monoclinic In3CuSr2 (Cm) by DFT-r2SCAN → C44 31.4 GPa, C55 19.3 GPa, C66 27.7 GPa, C15 -2.0 GPa, C25 6.5 GPa, C35 -3.2 GPa